Calculated properties

Crystal  Space group  Case  Functional  Remark  Result
MgPd2Al  P4/mmm  -  r2SCAN  -  permittivity at 633 nm (ε1) -8.9; permittivity at 633 nm (ε2) 4.3
MoCr4  I4/m  -  HSE06  doubtful: the average over energy may be far from the value at the Fermi level itself, and can even change the other way  density of states within about 0.4 eV of the Fermi level 0.466 states/eV per atom
InGa7N8  Cm  -  r2SCAN  -  energy above hull 30 meV/atom; cohesive energy 4.34 eV/atom; density 6.26 g/cm³
Pt6GaSn  P4/mmm  -  r2SCAN  -  reflectance (450 nm) 63 %; reflectance (550 nm) 63 %; reflectance (633 nm) 64 %; reflectance (650 nm) 64 %
Ga2PbBr6  R3  (0001) plane strained biaxially by -4.5%  r2SCAN+D3(BJ)  -  lowest optical phonon at the zone centre (negative if imaginary) 16.49 cm⁻¹
LiCu3ZrTe4  P-43m  sheared by +2.4% between the [001] and [110] axes  PET-OMat-S (machine-learned potential)  -  energy relative to the unstrained cell 0.535 meV/atom; shear stress 0.281 GPa
NiPtSb4(100) surface  P2/m  terminated by half a layer of Ni over Sb  r2SCAN  -  tensile surface stress averaged over directions 0.7 N/m
Ba6Na2CdIn3  Immm  -  HSE06  -  calculated band gap 0.00 eV
KCdCrCl6  P-31c  -  r2SCAN+U+rVV10  -  net magnetic moment 0.00 μB/atom
Cs2Rb4O  I4/mmm  -  r2SCAN  -  width of the clear window above the lowest plasmon 11.28 eV; width of the hyperbolic range of photon energy 0.00 eV; chroma C* 38; lightness L* 63; redness a* 5; yellowness b* 37
Sc4HfSb5  Immm  121Sb Mössbauer spectroscopy  r2SCAN+rVV10  -  mean isomer shift against InSb 1.47 mm/s
zinc-blende aluminium phosphide  -  point defect Co(Al), in the growth limit that most favours this defect  r2SCAN with HSE06 band edges  -  formation energy with Fermi level at valence band top (charge +2) 1.64 eV; formation energy with Fermi level at valence band top (charge +1) 1.62 eV; formation energy with Fermi level at valence band top (charge 0) 2.05 eV; formation energy with Fermi level at valence band top (charge -1) 2.93 eV; formation energy with Fermi level at valence band top (charge -2) 5.61 eV
Rb3BAs2  C2/c  -  r2SCAN+rVV10  -  gap slope with pressure 164 meV/GPa; calculated gap slope with log volume -2.98 eV; calculated least direct gap slope with log volume -0.19 eV; hydrostatic bulk modulus 18.2 GPa
TaHf2MoCo2  Fmm2  -  r2SCAN  -  phonon-limited resistivity at 300 K 136.1 μΩ cm
Cs2AuPO4  C2/m  -  r2SCAN  -  density 5.13 g/cm³; energy above competing phases 6 meV/atom; cohesive energy 4.41 eV/atom
RhInGa  P-62m  -  r2SCAN  -  states at the Fermi level per eV per atom of its element (Rh 4d) 0.31; states at the Fermi level per eV per atom of its element (In 5s) 0.048; states at the Fermi level per eV per atom of its element (In 5p) 0.20; states at the Fermi level per eV per atom of its element (Ga 4s) 0.060; states at the Fermi level per eV per atom of its element (Ga 4p) 0.22
FrMnMo2O8  C2/m  -  r2SCAN+U shifted to the HSE06 gap  -  refractive index at 589 nm (at 11° from a) 1.84; refractive index at 589 nm (at 10° from c) 1.89; refractive index at 589 nm (along b) 1.89
Hf3S4Te2  C2/m  two-dimensional crystal, 2-layer slab  HSE06+D3(BJ)  -  work function 5.01 eV
Ba2YO4  I4/mmm  -  r2SCAN  -  density 5.51 g/cm³; energy above competing phases 115 meV/atom; cohesive energy 5.69 eV/atom; states at Fermi level 0.57 per eV per atom
Zr3GaC  Cmcm  -  r2SCAN  metallic, and in good metals electrons carry most of the heat  electronic thermal conductivity by Wiedemann Franz at 300 K 18 W/(m K); bulk over shear modulus 1.49; longitudinal sound speed 6.33 km/s; transverse sound speed 3.76 km/s; mean sound speed 4.17 km/s; Debye temperature 475 K; minimum lattice thermal conductivity 1.1 W/(m K)
La3PdPt3  Imm2  -  r2SCAN  -  mean interband ε2 from 800 to 2500 nm 23
Na4Ag2AsP  Amm2  -  r2SCAN  -  electrons per atom (filled shells, Ag 4d) 9.8; band centre from the valence band top (filled shells, Ag 4d) -4.44 eV; electrons per atom (filled shells, As 4s) 1.7; band centre from the valence band top (filled shells, As 4s) -9.99 eV; electrons per atom (filled shells, As 4p) 4.5; band centre from the valence band top (filled shells, As 4p) -1.45 eV
BaSi2P2  P42mc  -  HSE06 + spin-orbit coupling  -  undoped Seebeck coefficient with scattering by density of states (900 K) 683 μV/K
Mg4In2Bi  Cmcm  -  r2SCAN  -  states at the Fermi level per eV per atom of its element (In 5s) 0.097; states at the Fermi level per eV per atom of its element (In 5p) 0.47; states at the Fermi level per eV per atom of its element (Bi 6s) 0.024; states at the Fermi level per eV per atom of its element (Bi 6p) 0.43